DFT results

crystal & symmetry & case & theory & result \\
\hline
Al2SiSe & I-42d & holes & HSE06+SOC & Seebeck coefficient (1e+18 cm⁻³ doping, 600 K) 712 uV/K; Seebeck coefficient (1e+19 cm⁻³ doping, 600 K) 514 uV/K; Seebeck coefficient (1e+20 cm⁻³ doping, 600 K) 318 uV/K; Seebeck coefficient (1e+21 cm⁻³ doping, 600 K) 139 uV/K \\
FeB-type zirconium monogermanide & - & - & DFT-r2SCAN & maximum phonon energy 32 meV \\
LaTaN3 & C2/m, no. 12 & - & DFT-r2SCAN & energy above hull (E_hull) 81 meV per atom; cohesive energy per atom 6.60 eV per atom; theoretical density 7.56 g/cc; ΔHf (incl. SOC) -1.348 eV per atom \\
C14H28CdN2O12S2 & P-1, no. 2 & - & r2SCAN+rVV10 & splitting of the top two valence bands 0.13 eV \\
CaGa4Se7 & Pmn21, no. 31 & - & r2SCAN+rVV10 & formation energy -0.9 eV per atom \\
MnPd4Cu2Te & R-3m & - & DFT-r2SCAN & modulus of the Mn atomic spin moment with SO coupling 4.19 Bohr magnetons \\
ScPt (110)/Mo5Si3 (100) & - & - & r2SCAN+rVV10 & ideal work of separation (W_sep) 3.28 J/m²; closest atomic contact across the interface 2.58 angstrom; ΔΦ (ScPt relative to Mo5Si3) -0.64 eV \\
silver mercuric iodide & P-42m, no. 111 & I vacancy defect & DD-RSH-CAM & charge-state transition level (+/-) referenced to the VBM 1.70 eV; charge-state transition level (+/-) under the CBM 1.15 eV \\
Mg3Sn7 & C2/m, no. 12 & - & DFT-r2SCAN & 44 component of the elastic stiffness tensor in Voigt notation 16.1 GPa; 55 component of the elastic stiffness tensor in Voigt notation 6.9 GPa; 66 component of the elastic stiffness tensor in Voigt notation 1.7 GPa; 15 component of the elastic stiffness tensor in Voigt notation 3.5 GPa; 25 component of the elastic stiffness tensor in Voigt notation 1.2 GPa; 35 component of the elastic stiffness tensor in Voigt notation 2.5 GPa \\
aminosuccinic acid & C2/c, no. 15 & - & r2SCAN+rVV10 & energy above hull (E_hull) 108 meV per atom; cohesive energy per atom 4.66 eV per atom; theoretical density 1.74 g/cc \\
Cs2KTiBr6 & Immm & - & r2SCAN+U+rVV10 & hole effective mass along c 4.1 m0; hole mass along the a-axis 4.5 m0; mh* along b 8.3 m0 \\
Pd4Pt2Au & C2/m, no. 12 & - & DFT-r2SCAN & site-resolved magnetic moment (Pt) 0.26 Bohr magnetons; site-resolved magnetic moment (Au) 0.04 Bohr magnetons \\